First-principles data

Task: estimate the r2SCAN result for Mg3Pt3Sn2Ge (Imm2).
Answer: unit cell volume 360.0 Å³ and number of formula units Z 2

Q: What does PBE give for cubic Laves phase LaIr₂?
A: The cell volume V (24 atoms) is 463.9 Å³.

Task: estimate the PBE+D3(BJ) result for NbMoReWS₈ (Pmm2).
Answer: unit cell volume 206.2 Å³ and number of formula units Z 1

Task: estimate the PBE+D3(BJ) result for MgZnNI (R3m).
Answer: cell volume V (hexagonal axes, Z = 3) 200.0 Å³

Q: What does r2SCAN give for Zr₄AsSe₅ (C2/m)?
A: The unit cell volume (Z = 2) is 476.1 Å³.

Q: What does r2SCAN give for RbBe2PS (I4mm)?
A: The unit cell volume (Z = 2) is 187.7 Å³.

Q: What does r²SCAN+D3(BJ) give for InSb-I?
A: The cell volume is 274.8 Å³ and the number of atoms in the cell is 8.

Task: estimate the r²SCAN+U result for ZnNiGe₂O₆ (C2/c).
Answer: volume of the conventional unit cell (Z = 4) 438.4 Å³

Q: What does r2SCAN give for Rb₂ZnPd₂O₆ (C2/m)?
A: The cell volume is 318.1 Å³ and the number of formula units Z is 2.

Q: What does LDA give for InVP₂Br₂ (P6̄m2)?
A: The unit cell volume (Z = 1) is 131.1 Å³.

Q: What does PBE give for Th₄C₃O (Pm3̄m)?
A: The conventional cell volume is 148.5 Å³, the number of atoms in the cell is 8 and the volume per atom is 18.56 Å³.

Q: What does LDA give for PtCu₂Al₄ (Cmmm)?
A: The conventional cell volume is 198.0 Å³ and the number of atoms in the cell is 14.